Compound; Symmetry; Method; Result; experiment
LaMg2MnN4; Pmn2_1; DFT (r2SCAN); "modulus of elasticity in shear 43.4 GPa; modulus of elasticity 116 GPa; lateral contraction ratio ν 0.34; volumetric mass density 4.50 g cm⁻³; bulk modulus (K) 120 GPa; universal elastic anisotropy index 0.68"; -
Ca3Cu2Zn2As4; P-3m1; DFT (r2SCAN); "modulus of elasticity in shear 45.0 GPa; modulus of elasticity 111 GPa; lateral contraction ratio ν 0.23; volumetric mass density 5.05 g cm⁻³; bulk modulus (K) 66.6 GPa; universal elastic anisotropy index 0.41"; -
GaGe4V20S40; I-4; DFT (r2SCAN); "modulus of elasticity in shear 46.4 GPa; modulus of elasticity 113 GPa; lateral contraction ratio ν 0.22; volumetric mass density 3.79 g cm⁻³; bulk modulus (K) 66.5 GPa; universal elastic anisotropy index 0.11"; -
ZnSiO3; Pnma; r2SCAN+rVV10; "modulus of elasticity in shear 62 GPa; modulus of elasticity 158 GPa"; -
Y3Mg2Au3In; Amm2; DFT (r2SCAN); "modulus of elasticity in shear 31.4 GPa; modulus of elasticity 83.6 GPa; lateral contraction ratio ν 0.33; volumetric mass density 8.31 g cm⁻³; bulk modulus (K) 82.0 GPa; universal elastic anisotropy index 1.0"; -
Cu2Al2Te3S; C2; r2SCAN+rVV10; "modulus of elasticity in shear 29.4 GPa; modulus of elasticity 76.6 GPa; lateral contraction ratio ν 0.30; volumetric mass density 5.04 g cm⁻³; bulk modulus (K) 65.0 GPa; universal elastic anisotropy index 0.75"; -
monoclinic ZrO2; -; r2SCAN+U; "modulus of elasticity in shear 92 GPa; modulus of elasticity 236 GPa"; shear modulus = 96.5 GPa (monoclinic), Young's modulus = 244 GPa (monoclinic, polycrystal, 298 K)
Ba2Sr5Bi3P2; I4/mmm; r2SCAN+rVV10; "modulus of elasticity in shear 17.9 GPa; modulus of elasticity 45.0 GPa; lateral contraction ratio ν 0.25; volumetric mass density 4.90 g cm⁻³; bulk modulus (K) 30.6 GPa; universal elastic anisotropy index 1.1"; -
beta-Sr2SiO4; P2_1/c; DFT (r2SCAN); "modulus of elasticity in shear 50 GPa; modulus of elasticity 127 GPa"; -
HfMo3Mn8; P3m1; DFT (r2SCAN); "modulus of elasticity in shear 99.8 GPa; modulus of elasticity 234 GPa; lateral contraction ratio ν 0.17; volumetric mass density 8.83 g cm⁻³; bulk modulus (K) 119 GPa; universal elastic anisotropy index 0.06"; -
InSiSe3; C2/m; r2SCAN+rVV10; "modulus of elasticity in shear 10.3 GPa; modulus of elasticity 27.4 GPa; lateral contraction ratio ν 0.32; volumetric mass density 4.98 g cm⁻³; bulk modulus (K) 19.8 GPa; universal elastic anisotropy index 21"; -
Hf2TlC MAX phase; -; DFT (r2SCAN); "modulus of elasticity in shear 93 GPa; modulus of elasticity 228 GPa"; -
CaInF3; R3m; DFT (r2SCAN); "modulus of elasticity in shear 17.6 GPa; modulus of elasticity 45.9 GPa; lateral contraction ratio ν 0.30; volumetric mass density 4.01 g cm⁻³; bulk modulus (K) 31.7 GPa; universal elastic anisotropy index 1.5"; -
AuScS2; R-3m; r2SCAN+rVV10; "modulus of elasticity in shear 17 GPa; modulus of elasticity 48 GPa"; -
Fe7Rh2Al; P4/mmm; DFT-PBEsol; "modulus of elasticity in shear 95 GPa; modulus of elasticity 244 GPa"; -
La4AuO7; C2/m; DFT (r2SCAN); "modulus of elasticity in shear 49.4 GPa; modulus of elasticity 130 GPa; lateral contraction ratio ν 0.32; volumetric mass density 7.53 g cm⁻³; bulk modulus (K) 109 GPa; universal elastic anisotropy index 1.7"; -